First-principles data

TeSe (P212121); r2SCAN+rVV10; B0 10 GPa
ZrMo2SnSe8 (P2/m), at 2 GPa; hybrid DFT (HSE06); calculated band gap 0.00 eV